Calculated properties

| compound | space group | case | method | remark | result |
|---|---|---|---|---|---|
| Nb5Te4 | I4/m | - | HISS | - | density of states within about 0.4 eV of the Fermi energy 0.396 states/eV per atom |
| ordered Mg0.5Cd1.5Rh2Ge | Cm | - | DFT (r2SCAN) | - | density of states within about 0.4 eV of the Fermi energy 0.405 states/eV per atom; maximum zone-centre phonon frequency ω_max of the modelled cell 322.9 cm⁻¹; enthalpy of mixing ΔH_mix from the Immm end members Mg2Rh2Ge and Cd2Rh2Ge -0.144 meV per atom |
| ordered Hf1.5Zr0.5BiAs | P3m1 | - | r2SCAN+SOC | - | density of states within about 0.4 eV of the Fermi energy 0.288 states/eV per atom |
| Zr6CoGa2 | P-62m | Ta incorporated on the Zr sublattice (14-fold site), 16.7% Ta-doped | rev-vdW-DF2 | - | density of states within about 0.4 eV of the Fermi energy 1.042 states/eV per atom |
| Ba2Cu2BiAs | P-6m2 | 1:1 superlattice | DFT (r2SCAN) | - | density of states within about 0.4 eV of the Fermi energy 0.224 states/eV per atom |
| Nb6C2O3N | Cm | - | hybrid DFT (HSE06) | - | density of states within about 0.4 eV of the Fermi energy 0.271 states/eV per atom; enthalpy of mixing ΔH_mix from the Amm2 end members Nb3CN2 and Nb3CO2 -28.35 meV per atom |
| HfTi4S10 | P-3m1 | neutral Ti interstitial, 60-atom cell | rVV10 | - | density of states within about 0.4 eV of the Fermi energy 0.389 states/eV per atom |
| Ta2W2Mo3P7 | P3m1 | neutral Mo-on-P antisite (site 4 of 7), 56-atom cell | DFT (r2SCAN) | - | density of states within about 0.4 eV of the Fermi energy 0.342 states/eV per atom |
| tetra-auricupride (AuCu) | - | Ge incorporated on the Au sublattice, 25% Ge-doped | DFT (PBEsol) | - | density of states within about 0.4 eV of the Fermi energy 0.316 states/eV per atom |
| ordered Sc3Al0.5Ga0.5N | Fm-3m | - | DFT (r2SCAN) | - | density of states within about 0.4 eV of the Fermi energy 0.431 states/eV per atom; maximum zone-centre phonon frequency ω_max of the modelled cell 519.3 cm⁻¹; enthalpy of mixing ΔH_mix from the Pm-3m end members Sc3GaN and Sc3AlN 0.718 meV per atom |
| GdErB3C2 | Amm2 | 1:1 superlattice | HISS | - | density of states within about 0.4 eV of the Fermi energy 0.203 states/eV per atom; electron spin polarization in an energy window around EF 9.86 %; largest local magnetic moment (spin contribution) 6.976 Bohr magnetons |
| Hf3Ag2AuZn6 | Immm | - | WC | - | density of states within about 0.4 eV of the Fermi energy 0.414 states/eV per atom |
| 1T-NbTe2 | - | Bi incorporated on the Te sublattice, 12.5% Bi-doped | rVV10 | - | density of states within about 0.4 eV of the Fermi energy 0.696 states/eV per atom |
| Ti2PdIrSiGe | Pm | 1:1 superlattice | DFT (LDA) | - | density of states within about 0.4 eV of the Fermi energy 0.668 states/eV per atom |
| TaVMn2Ir2Al2 | P-4m2 | neutral Mn on the Ta site, 32-atom host supercell | DFT (PBEsol) | - | density of states within about 0.4 eV of the Fermi energy 0.373 states/eV per atom; electron spin polarization in an energy window around EF 20.20 %; total magnetic moment per cell 1.888 Bohr magnetons; largest local magnetic moment (spin contribution) 2.599 Bohr magnetons |
| Sc2CoSi2 | P4/mbm | - | r2SCAN+rVV10 | - | density of states within about 0.4 eV of the Fermi energy 0.654 states/eV per atom |
| ZrMoCN | P-6 | - | BEEF-vdW | - | density of states within about 0.4 eV of the Fermi energy 0.470 states/eV per atom |
| SrAu4Zn6 | P-6m2 | neutral Zn vacancy defect (11-fold site), 33-atom host supercell | r2SCAN+D3(BJ)-ATM | - | density of states within about 0.4 eV of the Fermi energy 0.331 states/eV per atom |
| ZrMoS4 | Pmmn | uniaxial strain ∥ [100]: +2.4% | r2SCAN+D3(BJ) | - | density of states within about 0.4 eV of the Fermi energy 0.556 states/eV per atom; energy relative to the unstrained structure 5.388 meV per atom; applied uniaxial stress (σ > 0 for tension) 3.280 GPa |
| Ti2SnPtTe8 | P2/m | - | r2SCAN+D3(BJ) | - | density of states within about 0.4 eV of the Fermi energy 0.489 states/eV per atom |
| VCo9Al2 | P4/mmm | - | DFT (PBEsol) | - | density of states within about 0.4 eV of the Fermi energy 1.423 states/eV per atom; largest local magnetic moment (spin contribution) 1.283 Bohr magnetons |
| Pt2B | Pnnm | - | DFT (r2SCAN) | - | density of states within about 0.4 eV of the Fermi energy 0.272 states/eV per atom; maximum zone-centre phonon frequency ω_max of the modelled cell 632.9 cm⁻¹ |
| MoAl5 | C2/c | Au incorporated on the Al sublattice (next to 10 Al and 2 Mo), substitution level 1/30 | r2SCAN+D3(BJ)-ATM | - | density of states within about 0.4 eV of the Fermi energy 0.192 states/eV per atom |
| MgAu2Bi | P4/mmm | - | r2SCAN+SOC | doubtful | density of states within about 0.4 eV of the Fermi energy 0.341 states/eV per atom |